DFT results

We ran TM on NbWSbP (Imm2) and found that its unit cell volume is 140.2 Å³ and its number of formula units Z is 2.